Computed values

[r2SCAN with HSE06 band edges] Sr2YAg5S6 [C2/m], Zr at the Y position, in the growth limit that most favours this defect (remark: further charges may be stable): formation energy with Fermi level in mid gap = 0.78 eV